DFT results

Crystal; Symmetry; Functional; Result; experimental value
Er(SO4)(OH); P21/c; r2SCAN meta-GGA; "nearest neighbours (H–O) 0.97 Å; nearest neighbours (S–O) 1.46 Å; nearest neighbours (Er–O) 2.22 Å"; -
TiCuAl; Cmcm; r2SCAN meta-GGA; "interband ε2 (0.5 eV) 42; interband ε2 (0.75 eV) 37; interband ε2 (1 eV) 27; interband ε2 (1.25 eV) 26; interband ε2 (1.5 eV) 24; interband ε2 (2 eV) 19"; -
Ba4Mg(CN2)4F2; P21/c; r2SCAN meta-GGA; "electron Frohlich coupling 4.86; electron polaron binding 222 meV; hole Frohlich coupling 5.38; hole polaron binding 248 meV; mean longitudinal polar phonon 43 meV"; -
cubic SrF2; Fm-3m; r²SCAN+rVV10; formation energy -4.28 eV per atom; formation enthalpy = -1217 kJ/mol (fluorite)
CuGeIrS4; Imma; r2SCAN meta-GGA; mean electron effective mass 0.52 electron masses; -
Sc5Zn4Al; P4/mmm; r2SCAN meta-GGA; "electrons per atom (filled shells, Sc 3d) 2.1; band centre from the Fermi level (filled shells, Sc 3d) -1.61 eV; electrons per atom (filled shells, Zn 3d) 9.9; band centre from the Fermi level (filled shells, Zn 3d) -7.26 eV; electrons per atom (filled shells, Al 3p) 2.6; band centre from the Fermi level (filled shells, Al 3p) -2.45 eV"; -
LaInTe2; Amm2; HSE06 + spin-orbit coupling; "undoped carriers of each sign (300 K) 3.8e+15 per cm³; undoped carriers of each sign (600 K) 6.1e+17 per cm³; undoped carriers of each sign (900 K) 4.7e+18 per cm³"; -
PuB2O6; C2; r²SCAN+rVV10; "sizes of spin moments (with spin-orbit coupling, Pu) 1.55 μB; net spin moment (with spin-orbit coupling) 1.90 μB per formula unit"; -